Calculated properties

Q: What does r2SCAN+rVV10 with HSE06 band edges give for the cubic Laves phase MgCu₂(111)/orthorhombic SrCO₃(100) contact (remark: this method failed a lab check: a barrier's change between two metals on one substrate)?
A: The electron barrier is 1.62 eV and the hole barrier is 4.78 eV.

Task: estimate the WC result for GeSiO4 in Cmmm (+0.8% biaxial strain in the (010) plane).
Answer: volume 8.8 Å³/atom

Q: What does DFT-r2SCAN give for beta-Zn₂P₂O₇ in #12?
A: The lowest optical phonon at the zone centre (negative if imaginary) is 77.68 cm⁻¹.

Q: What does DFT-r2SCAN give for FrFeS₂ in #15?
A: The mean field temperature is 1910 K, the Curie Weiss temperature is -2170 K, the magnon bandwidth is 222 meV, the fastest magnon speed is 94 km/s and the slowest magnon speed is 9.1 km/s.